DFT results

HSE run on C-type scandia, Si at the Sc position next to H at an interstitial site (Si_Sc–Hᵢ) finished: binding energy (positive if they attract) (Fermi level at the host's own trapped hole's level) = 0.16 eV, binding energy (positive if they attract) (Fermi level at mid-gap) = 0.16 eV, binding energy (positive if they attract) (Fermi level at the conduction band's bottom) = -0.44 eV, binding energy (positive if they attract) (between neutral defects) = 3.47 eV
r²SCAN+SOC run on C₁₃H₁₄Cl₂SiZr (space group #2) finished: valence spin splitting = 0.00 meV, valence spin splitting coefficient α = 0.00 eV Å, conduction spin splitting = 0.00 meV, conduction spin splitting coefficient α = 0.00 eV Å
r²SCAN run on SrNi₄SbAs₂ (space group #123) finished: unscreened plasma energy of free electrons = 4.59 eV, least unscreened plasma energy over polarisations = 2.79 eV, lowest plasmon = 15.67 eV, plasmonic quality −ε1/ε2 at 633 nm = 0.60, sunlight absorbed by an opaque piece = 41 %, daylight through a 10 nm film = 45 %
r²SCAN+D3(BJ) run on HfZrS2Se2 (space group P21/m), sheet, 1 layer finished: calculated smallest direct gap = 1.159 eV